Simulation summary

SrCa4O5 [C2/m, #12]; DFT-r2SCAN; ε_inf 3.53; ionic contribution to the dielectric constant 11.9; index of refraction (n) 1.88; optical birefringence 0.000; sub-gap reflectivity R 0.093; optical polarizability 15.8 Å³ per formula unit
RbGeBr3 [Pna21]; DFT-HSE06; ε_inf 3.93; index of refraction (n) 1.98; optical birefringence 0.047; sub-gap reflectivity R 0.108; optical polarizability 20.0 Å³ per formula unit
In2IrO6 [P4_2/mnm, #136]; PBEsol+U; ε_inf 12.3; ionic contribution to the dielectric constant 16.3; index of refraction (n) 3.50; optical birefringence 0.036; sub-gap reflectivity R 0.309; optical polarizability 20.8 Å³ per formula unit
Lu2ZrO5 [Cmcm, #63]; DFT-r2SCAN; ε_inf 3.71; ionic contribution to the dielectric constant 8.06; index of refraction (n) 1.93; optical birefringence 0.059; sub-gap reflectivity R 0.100; optical polarizability 13.6 Å³ per formula unit
V3O3(PO4) [R3m, #160]; DFT-HSE06; ε_inf 3.97; index of refraction (n) 1.99; optical birefringence 0.058; sub-gap reflectivity R 0.110; optical polarizability 15.3 Å³ per formula unit
CdGaPS [R3m, #160]; DFT-r2SCAN; ε_inf 7.48; ionic contribution to the dielectric constant 3.02; index of refraction (n) 2.73; optical birefringence 0.023; sub-gap reflectivity R 0.216; optical polarizability 14.7 Å³ per formula unit
LaBiF6 [Amm2, #38]; DFT-r2SCAN (remark: has imaginary modes); ε_inf 3.04; index of refraction (n) 1.74; optical birefringence 0.075; sub-gap reflectivity R 0.074; optical polarizability 10.8 Å³ per formula unit; frequency of the highest polar LO mode 460 cm⁻¹
Ti3O3N2 [Cm, #8]; DFT-HSE06; ε_inf 6.68; index of refraction (n) 2.58; optical birefringence 0.148; sub-gap reflectivity R 0.195; optical polarizability 14.3 Å³ per formula unit
lithium triniobate [Cm, #8]; DFT-r2SCAN; ε_inf 4.52; ionic contribution to the dielectric constant 24.4; index of refraction (n) 2.13; optical birefringence 0.157; sub-gap reflectivity R 0.130; optical polarizability 20.6 Å³ per formula unit
Ba3SrCa2Te6 [C2/m]; r²SCAN and r²SCAN+rVV10; ε_inf 5.62; ionic contribution to the dielectric constant 5.64; index of refraction (n) 2.37; optical birefringence 0.016; sub-gap reflectivity R 0.166; optical polarizability 66.4 Å³ per formula unit
ordered MgTe0.75S0.25 [Pmm2, #25]; DFT-r2SCAN; ε_inf 4.78
La3BeTiS7 [P6_3, #173]; HSE06, on the structure from r²SCAN+U; ε_inf 6.46